Simulation summary

| formula | symmetry | case | theory | remark | result |
|---|---|---|---|---|---|
| C2H6CsF2Ga | C2/c, no. 15 | - | r²SCAN+rVV10 | - | Ga NQCC (absolute value) 82.7 MHz; max. NQR freq. (Ga) 43.0 MHz |
| RbC4N5 | P21/c | - | DFT (r2SCAN) | - | mean force-constant self-term for Rb 30 N/m; mean force-constant self-term for C 826 N/m; mean force-constant self-term for N 590 N/m |
| AuNbHf | P4/nmm, no. 129 | - | DFT (r2SCAN) | - | cell volume per atom 18.9 A^3/atom |
| Ni5Nb3Sb5 | C2, no. 5 | - | DFT (r2SCAN) | - | electron effective mass m* along a direction tilted 14° from the reciprocal axis a* 0.64 m_0; electron effective mass m_e* along the b direction 0.86 m_0; effective mass m_n* for electrons 14° away from the c axis 5.4 m_0 |
| Ga3Fe2N5 | I-4m2, no. 119 | - | DFT (r2SCAN) | - | mass density 5.76 g/cc; decomposition energy (negative if stable) 30 meV per atom; atomization energy per atom 4.60 eV per atom |
| SnCdAg2Se4 | Pc, no. 7 | - | strained cells' stresses (r²SCAN) | - | longitudinal modulus used as AMSET input 65 GPa |
| low quartz (silicon dioxide) | - | H–P complex (H_i–P_Si) | PBE0 | the host may rearrange around P_Si–H_i(-2) | (0/2−) thermodynamic transition level above the valence band edge 7.48 eV |
| RhCu2Al | I4/mmm | - | MACE-MPA-0 (machine-learned potential) | - | lowest optical phonon frequency at Γ (imaginary shown as negative) 129.9 cm-1 |
| NiAlP | F-43m | - | DFT (r2SCAN) | - | C11 184 GPa; C12 132 GPa; C44 83.2 GPa |
| GaMnV | P63/mmc, no. 194 | - | DFT (r2SCAN) | - | minimum Mn–Ga interatomic distance 2.48 Å; shortest V–V distance 2.67 Å |
| CoHfSi | Pnma, no. 62 | - | DFT (r2SCAN) | - | second-highest principal plasma energy divided by the highest 0.97; solar absorption efficiency of a flat surface 48 %; daylight transmittance at a film thickness of 10 nm 23 %; −Re(ε)/Im(ε) at a wavelength of 633 nm 0.00; spectral reflectance at 633 nm 51 %; reflectance difference between polarizations at 633 nm 4 points |
| Al2NiIr2MnZr2 | P-4m2, no. 115 | - | DFT (r2SCAN) | without LO-TO splitting | highest Γ-point phonon frequency 340 cm-1 |
| ZnP2(001) covered by TiC(100) | - | - | r²SCAN+rVV10 | this method failed a lab check: work of separation | ideal work of separation 1.29 J/m2 |
| SrCa2Cu | P4mm | - | PET-OMat-S (machine-learned potential) | - | ΔH_f 0.00 eV per atom |
| C10H11BrO | P21, no. 4 | - | hybrid DFT (HSE06) | - | theoretical direct band gap 5.36 eV; theoretical band-gap energy (incl. SOC) 5.27 eV |
| ordered Ba0.5Ca0.5Sn | Cmcm, no. 63 | - | DFT (r2SCAN) | - | reflectivity for light of wavelength 450 nm 49 %; reflectivity for light of wavelength 550 nm 48 %; reflectivity for light of wavelength 633 nm 46 %; reflectivity for light of wavelength 650 nm 46 % |
| Sn2PbSSeTe | I4mm | - | r²SCANh+SOC | - | theoretical energy band gap 0.25 eV |
| Eu(BH4)2 (europium borohydride) | Fdd2, no. 43 | - | DFT (r2SCAN) | - | m_h* (∥ c) 33 m_0; hole eff. mass (b direction) 40 m_0; hole mass along the a-axis 44 m_0 |
| RhCsS2 | R-3m, no. 166 | - | PBEsol+DMFT | - | largest screened d-shell local moment in the paramagnetic phase 0.021 Bohr magnetons; highest instantaneous on-site magnetic moment of the d electrons 1.171 Bohr magnetons |
| Zn3MgSc5 | P63/mcm, no. 193 | - | DFT (r2SCAN) | - | ΔH_f -0.24 eV per atom |
| V5WFe4 | P4/mmm | - | rVV10 | - | cell volume per atom 12.7 A^3/atom |
| BaPdSe2O6 | C2/c, no. 15 | temp. 300 K | DFT (r2SCAN) | - | κ_L along a in a single 100 nm grain 0.74 W m-1 K-1; κ_L along b in a single 100 nm grain 1.7 W m-1 K-1; single-grain lattice thermal conductivity κ_l (c axis, 100 nm grain) 1.2 W m-1 K-1 |
| IrO2(110)–ML antimonene interface | - | - | r²SCAN+rVV10 with HSE06 band edges | the sheet didn't stay whole; this method failed a lab check: a barrier's change between two contacts, against spectra | barrier height Φ_Bn 0.823 eV; barrier height Φ_Bp 0.646 eV |
| Sn2CdBeP4 | I-4, no. 82 | - | DFT (r2SCAN) | without LO-TO splitting | highest Γ-point phonon frequency 517 cm-1 |